First-principles data

PBE0 gives TiCsTe2 (space group C2/c) a total magnetic moment of 1.0 μB/formula unit. r2SCAN meta-GGA predicts that LiTi2N3 (space group Immm) has a M_tot of 0.00 μB per formula unit. r²SCAN+rVV10 gives Y2Sc2ZrP3 (space group P4/nmm) a magnetic moment of 0.00 μB/formula unit. DFT (PBE) gives CuCo2 (space group P-3m1) (remark: other calculations of this phase find no net moment) a net magnetic moment of 3.26 μB/formula unit.